Simulation summary

crystal, symmetry, method, result
CaCdUF8, I-4m2, r2SCAN+U shifted to the HSE06 gap, static refractive index n(0) 1.53; ε∞ 2.35; n(589 nm) 1.54; birefringence in the long-wavelength limit 0.020; optical birefringence at 589 nm 0.022; reciprocal dispersive power 69
hexagonal Cs₂BO₃, P6₃/mmc, r2SCAN shifted to the HSE06 gap, static refractive index n(0) 1.75; ε∞ 3.05; n(589 nm) 2.84; birefringence in the long-wavelength limit 0.287; optical birefringence at 589 nm 1.722; direct absorption onset at α = 1 μm⁻¹ 2.02 eV
tetragonal calcium lanthanum silver fluoride Ca₂LaAgF₈, I4/mmm, r2SCAN shifted to the HSE06 gap, static refractive index n(0) 1.53; ε∞ 2.35; n(589 nm) 1.54; birefringence in the long-wavelength limit 0.006; optical birefringence at 589 nm 0.006; reciprocal dispersive power 83
monoclinic strontium lanthanum gold selenide SrLaAuSe₃, P2₁/m, r2SCAN+rVV10 shifted to the HSE06 gap, static refractive index n(0) 2.71; ε∞ 7.37; n(589 nm) 2.91; birefringence in the long-wavelength limit 0.204; optical birefringence at 589 nm 0.277; direct absorption onset at α = 1 μm⁻¹ 0.99 eV